First-principles data

tetragonal ordered LiI0.5Br0.5 (P4/mmm, #123)
functional: r2SCAN
unit cell volume: 97.18 Å³
number of atoms in the cell: 4
volume per atom: 24.30 Å³

orthorhombic MnCoB3 (Cmcm, #63)
functional: r2SCAN
cell volume V (20 atoms): 154.2 Å³
volume per atom: 7.710 Å³

hexagonal Pr3Co13B2 (P6/mmm, #191)
functional: r2SCAN
cell volume (Z = 1): 241.6 Å³
volume per atom: 13.42 Å³

orthorhombic KTlHgSnTe4 (I222, #23)
functional: r2SCAN
unit cell volume: 550.1 Å³
number of atoms in the cell: 16

LiFeP2O7 (C2)
functional: r2SCAN+U
volume of the unit cell: 532.4 Å³
number of formula units Z: 4

bcc elemental rubidium
functional: LDA
cell volume (2 atoms): 135.2 Å³
volume per atom: 67.59 Å³

trigonal Cd2HgZn3S6 (P3m1, #156)
functional: Stillinger-Weber (force field)
cell volume (12 atoms): 266.4 Å³
volume per atom: 22.20 Å³

rhombohedral ordered Hg0.5Zn0.5S (R3m, #160)
functional: Stillinger-Weber (force field)
conventional cell volume (hexagonal axes, 12 atoms): 267.8 Å³

hexagonal CsAl2F7 (P6/m, #175)
functional: r2SCAN+rVV10
unit-cell volume (60 atoms): 861.0 Å³

orthorhombic ordered Hf0.25Zr0.75Si2 (Amm2, #38)
functional: r2SCAN
unit cell volume: 398.5 Å³
number of atoms in the cell: 24

hexagonal Ag3Sn (P6_3/mmc, #194)
functional: MACE-MPA-0 (machine-learned potential)
unit cell volume: 156.2 Å³
number of atoms in the cell: 8

triclinic Ba2CaB2Se4O2 (P-1, #2)
functional: SevenNet-0+D3(BJ) (machine-learned potential)
conventional cell volume (Z = 1): 249.4 Å³